Computed values

r2SCAN predicts that the Mössbauer hyperfine parameters of 99Ru in cubic MnRu (Pm-3m) has a δ(Ru) relative to metallic Ru of -0.10 mm/s and a Ru quadrupole coupling constant of 0.00 mm/s.
r2SCAN gives tetragonal ZrVSb (I4/mmm) a net spin moment of 0.00 μB per atom.
PBEsol gives the (010) orthorhombic CsKC2 surface (Pnma) (11.7 Å film) a VBM depth below vacuum of 3.35 eV.
r2SCAN predicts that orthorhombic YFe6Ga6 (Immm) has an average volume per atom of 14.2 Å^3/atom.
r2SCAN+rVV10 predicts that monoclinic C7H16ClNO4 (P21) has a heat of formation of -0.48 eV/atom.
r2SCAN gives monoclinic magnesium chromate(VI) (C2/m) an E_above_hull of 14 meV atom⁻¹, an atomization energy per atom of 5.02 eV/atom and a ρ of 3.15 g/cm3.
HSE06 predicts that rhombohedral InSc3N4 (R3m) (+3.6% biaxial strain in the (0001) plane) has a calculated Eg (direct) of 2.696 eV.
r2SCAN+rVV10 predicts that triclinic NbS2F2 (P-1) (at 600 K) has a median phonon group velocity (heat-carrying modes, minimum-κ direction) of 1.6 km/s and a median heat-carrier lifetime in the least thermally conductive direction of 21 ps.
r2SCAN+U+SOC gives p-type conduction in monoclinic YCo3O6 (C2/m) a Seebeck coefficient (1e+18 cm⁻³ doping, 600 K) of 815 μV/K, a Seebeck coefficient (1e+19 cm⁻³ doping, 600 K) of 617 μV/K, a Seebeck coefficient (1e+20 cm⁻³ doping, 600 K) of 418 μV/K and a Seebeck coefficient (1e+21 cm⁻³ doping, 600 K) of 220 μV/K.
HSE06 gives monoclinic Na2Cu2MnS4 (C2/m) a calculated band gap of 0.00 eV.
rVV10 gives orthorhombic I4BrF3 (Imm2) a heat of formation of -0.90 eV/atom.
LAK predicts that hexagonal LaPdSi (P-6m2) (+2.4% uniaxial strain along [1-100]) has a DOS within ~0.2 eV of EF of 0.705 states/eV per atom, an avg. Fermi velocity vF of 4.105 10⁵ m/s, a strain energy Es of 3.320 meV atom⁻¹ and an applied uniaxial stress (σ > 0 for tension) of 1.933 GPa.
r2SCAN+rVV10 predicts that monoclinic La6Ir2Se3S (C2/m) has a K0 of 72 GPa.
r2SCAN+rVV10 predicts that monoclinic Tl3Sr2NpS6 (C2/m) has a minimum Np–S interatomic distance of 2.60 angstrom, a minimum Sr–S interatomic distance of 2.97 angstrom and a minimum Tl–S interatomic distance of 3.09 angstrom.
HSE06 with r2SCAN's spin-orbit shift gives 1L-GeI2/1L-GeH a calculated bandgap of the bottom layer of 1.95 eV and a calculated bandgap of the top layer of 2.66 eV.
r2SCAN+SOC predicts that Gd2GeI2 (P-3m1) has an orbital magnetic moment of gadolinium with spins along the a axis of 0.008 μ_B.
r2SCAN+rVV10 predicts that trigonal Rb3Sr2CaCl9 (P-3m1) has an average Rb Bader charge of 0.91 e, an average Sr Bader charge of 1.60 e, an average Ca Bader charge of 1.58 e and an average Cl Bader charge of -0.84 e.
r2SCAN shifted to the HSE06 gap gives hexagonal Mg3BeAl8O16 (P63mc) a RI (long-wavelength limit) of 1.67, a high-frequency dielectric constant ε∞ of 2.80, an index of refraction at 589 nm of 1.69, a double refraction at long wavelengths of 0.003, a birefringence at 589 nm of 0.003 and an Abbe coefficient of 83. In the lab, Mg3BeAl8O16 (P63mc) shows a refractive index of 1.72 (taaffeite, at 589 nm, mean index) and a size of the birefringence of 0.004 (taaffeite, single crystal, natural gem).
r2SCAN gives tetragonal Li2IrPdN (P4/mmm) a N quadrupolar coupling constant CQ (absolute value) of 2.09 MHz and a highest N NQR frequency of 1.56 MHz.
r2SCAN predicts that orthorhombic lithium dihydrogen phosphite (Pna21) has a Raman shift of the strongest line of 2505 cm-1, an integrated intensity of the strongest Raman line as a percentage of the total of 24, a Raman efficiency of the strongest peak of 63 ×10⁻⁹ per cm per sr, a summed Raman efficiency ΣS_i (all peaks) of 270 ×10⁻⁹ per cm per sr and a directionally averaged high-frequency permittivity of 2.33.
r2SCAN gives tetragonal Ba2CaPd4In3 (P-4m2) a Ba 5d contribution to N(EF) in states per eV per Ba atom of 0.66, a Ca 3d contribution to N(EF) in states per eV per Ca atom of 0.38, a Pd 4d contribution to N(EF) in states per eV per Pd atom of 0.21, an In 5s contribution to N(EF) in states per eV per In atom of 0.076 and an In 5p contribution to N(EF) in states per eV per In atom of 0.81.
r2SCAN gives L12 TiPt3 (Pm-3m) (+2% uniaxial strain along [111]) a lowest optical phonon frequency at Γ (imaginary shown as negative) of 88.37 cm-1.
r2SCAN+rVV10 shifted to the HSE06 gap predicts that triclinic C26H22O10 (P-1) has a RI (long-wavelength limit) of 1.73, a high-frequency dielectric constant ε∞ of 3.00, an index of refraction at 589 nm of 1.78, a double refraction at long wavelengths of 0.212, a birefringence at 589 nm of 0.235 and an Abbe coefficient of 21.
r2SCAN+rVV10 predicts that a film of Sr (111) on Al-terminated AlB2 (0001) (remark: this method failed its lab check) has a work of separation (WoS) of 1.74 J m-2 and a contact angle θ of 0 deg.
r2SCAN gives monoclinic KLiZnO2 (C2/m) a Li quadrupolar coupling constant CQ (absolute value) of 0.091 MHz, a highest Li NQR frequency of 0.051 MHz, a principal component of the electric field gradient at the zinc site of 6.99 ×10²¹ V/m², an asymmetry parameter of the electric field gradient at Zn of 0.06, a Zn quadrupolar coupling constant CQ (absolute value) of 20.6 MHz and a highest Zn NQR frequency of 6.18 MHz.
rVV10 predicts that W3MoSe8 (P-6m2) (remark: without LO-TO splitting) has a highest-frequency Γ mode without LO–TO splitting of 330 cm-1.
r2SCAN predicts that monoclinic Y2Rh3Si5 (C2/c) has an avg. Bader vol. (Y) of 14.5 Å³, an avg. Bader vol. (Rh) of 19.9 Å³ and an avg. Bader vol. (Si) of 14.8 Å³.
r2SCAN gives orthorhombic GdCuO3 (Pnma) an average second-order on-site IFC of Gd atoms of 197 N/m, an average second-order on-site IFC of Cu atoms of 370 N/m and an average second-order on-site IFC of O atoms of 183 N/m.
r2SCAN gives tetragonal Sc2PdPt3Si4 (P-4m2) a heat of formation of -0.99 eV/atom.
HSE06 predicts that tetragonal La3RuZn2 (P4/mmm) (-1.6% biaxial strain in the (001) plane) has an average volume per atom of 25.1 Å^3/atom.
r2SCANh predicts that Mg18Hg17MnS36 (C2) has a ρ of 4.85 g/cm3 and an energy relative to competing phases of 32 meV atom⁻¹.
HSE06 gives monoclinic Ag3In2GaO6 (C2/m) a calculated Eg (direct) of 1.797 eV.